Calculated properties

| Compound | Symmetry | System | Theory | Remark | Result |
|---|---|---|---|---|---|
| ordered Zr$_{0.5}$Ti$_{0.5}$In | P4/mmm, No. 123 | - | r²SCAN | - | number of 5p electrons per indium atom in filled states 2.3; band center ε_5p − E$_{F}$ of occupied In states -3.08 eV |
| calcite-type GaBO3 | R-3c | - | r²SCAN | without LO-TO splitting | highest Γ-point phonon frequency 1251 1/cm |
| NaAlPo$_{2}$ | I4/mcm, No. 140 | - | r²SCAN shifted to the HSE06 gap + spin-orbit coupling | - | calculated E$_{onset}$ − E$_{g}$ 0.34 eV; threshold energy for direct absorption of 10 per micrometer 2.04 eV; direct contribution to the absorption coefficient at 589 nm 15 per μm; ideal solar cell efficiency for a 0.5 μm thick absorber with direct absorption only 22.4 % |
| cristobalite-like GeSe$_{2}$ | I$\bar{4}$2d, No. 122 | As replacing Se, in the growth environment that most promotes this defect | r²SCAN+rVV10 with HSE06 band edges | - | energy of defect formation with the Fermi level at the gap centre 0.95 eV |
| CsRb$_{2}$AsF$_{6}$ | P2$_{1}$/c, No. 14 | - | r²SCAN | - | effective mass of electrons 2.50 m₀ |
| zircon-type ScVO$_{4}$ | I4$_{1}$/amd, No. 141 | gap: G0W0, wavelength: 589, thickness: 500 | r²SCAN | - | calculated Kane energy at the minimum direct band gap 0.00 eV |
| RbTlNpF$_{6}$ | P$\bar{3}$1c, No. 163 | - | r²SCAN+U | - | average volume per atom 21 Å3/atom |
| FeIr$_{4}$Al$_{3}$ | P4/mmm, No. 123 | - | r²SCAN | - | d ln μ/d ln V of the magnetic moment μ 0.40; K 251 GPa |
| FeRhPt$_{4}$ | Amm2, No. 38 | - | MACE-MPA-0 (machine-learned potential) | - | VRH shear modulus G 70.78 GPa; Young's modulus E in the Hill approximation 192.3 GPa; isotropic Poisson ratio (VRH) 0.359; longitudinal wave speed c$_{L}$ in a polycrystal 4.298 km/s; transverse acoustic velocity v$_{T}$ in polycrystalline form 2.018 km/s; Θ$_{D}$ (elastic) 274.5 K |
| EuMg$_{5}$Ga$_{2}$ | Immm, No. 71 | - | SevenNet-0 (machine-learned potential) | - | bulk modulus K 35 GPa |
| SrAg$_{2}$Al$_{3}$ | P6/mmm, No. 191 | - | SG4 | - | minimum optical phonon frequency ω$_{min}$ at the Γ point (imaginary modes negative) 98.88 1/cm |
| Ba$_{4}$Mg$_{2}$AgAuSn$_{4}$ | Imm2, No. 44 | - | PET-OMat-S (machine-learned potential) | - | minimum optical phonon frequency ω$_{min}$ at the Γ point (imaginary modes negative) 37.25 1/cm |
| MnFe$_{8}$Pd$_{2}$Ni | Pmm2, No. 25 | +2.4% uniaxial strain parallel to [001] | PBEsol | doubtful | a-axis lattice constant 3.520 Å; unit-cell parameter b 3.607 Å; c lattice constant 11.05 Å; theoretical density 9.152 g/cm3; average nearest-neighbor distance 2.486 Å; shortest Pd nearest-neighbour distance 2.520 Å |
| zircon-type ZrSiO$_{4}$ | - | P–P defect pair (P$_{Si}$–P$_{Si}$) | HSE06 | some electrons of P_Si–P_Si(-4) may be the host's own; P_Si–P_Si(-4) may not be converged | metastable E(3-/4-) - E$_{VBM}$ 6.05 eV; metastable E$_{CBM}$ - E(3-/4-) 0.40 eV |
| Sr$_{7}$H$_{12}$Br$_{2}$ | P$\bar{6}$, No. 174 | mobile holes (h⁺) | HSE06 + spin-orbit coupling | - | Seebeck coefficient at 300 K and a carrier concentration of 1e+18 cm⁻³ 674 μV/K; Seebeck coefficient at 300 K and a carrier concentration of 1e+19 cm⁻³ 476 μV/K; Seebeck coefficient at 300 K and a carrier concentration of 1e+20 cm⁻³ 283 μV/K; Seebeck coefficient at 300 K and a carrier concentration of 1e+21 cm⁻³ 107 μV/K |
| Zn3GeTe2F6 | C2 | - | r²SCAN | - | static dielectric constant κ 10 |
| BaCa$_{2}$MgSi$_{2}$O$_{8}$ | P$\bar{3}$, No. 147 | La replacing Ca, in the growth environment that most promotes this defect | r²SCAN with HSE06 band edges | further charges may be stable | defect formation energy at the valence band maximum (q = +1) -3.85 eV; defect formation energy at the valence band maximum (q = -1) 8.88 eV; defect formation energy at the valence band maximum (q = -2) 15.26 eV; defect formation energy at the valence band maximum (q = -3) 22.43 eV |
| Ca$_{6}$PbO$_{8}$ | Fm$\bar{3}$m, No. 225 | - | HSE06 | - | calculated VBM–CBM gap 3.5 eV |
| CrP3O9 | C2/c | - | r²SCAN+U | - | elastic tensor component C$_{11}$ 137 GPa; elastic tensor component C$_{12}$ 44.0 GPa; elastic tensor component C$_{13}$ 22.9 GPa; elastic tensor component C$_{22}$ 166 GPa; elastic tensor component C$_{23}$ 59.1 GPa; elastic tensor component C$_{33}$ 123 GPa |
| AgRhS$_{2}$ | R$\bar{3}$m, No. 166 | - | PBEsol | doubtful | mean clamped-ion dielectric constant 14.41; orientationally averaged refractive index in the long-wavelength limit 3.797 |
| Si$_{2}$N$_{2}$O | Cmc2$_{1}$, No. 36 | N vacancy | HSE06 | v_N can rearrange into a lower defect; shallow levels aren't counted | minimum stable defect charge q -2 e |
| Fm-3m KF(100) on F-43m GaN(110) | - | - | r²SCAN+rVV10 with HSE06 band edges | - | barrier height for holes going from KF to GaN -3.78 eV; barrier height for electrons going from GaN to KF 1.62 eV |
| Mg$_{2}$Ag$_{3}$Au$_{2}$ | C2/m, No. 12 | - | r²SCAN | - | reflectance at 450 nm 68 %; reflectance at 550 nm 81 %; reflectance at 633 nm 86 %; reflectance at 650 nm 86 % |
| Fd-3m ZrMo2(110) on Fm-3m TiN(100) | - | - | r²SCAN+rVV10 | - | W$_{sep}$ 2.97 J/m²; shortest distance across the interface 2.11 Å; contact potential V$_{c}$ 1.14 eV |